formula, space group, functional, result
Mo6GaAs, Pm-3, PET-MAD-S 1.6 (machine-learned potential), volume of the unit cell 120.9 Å³; number of formula units Z 1
Mg4Pb3S6Se, R3m, r2SCAN, cell volume (hexagonal axes) 1165 Å³; number of formula units Z 3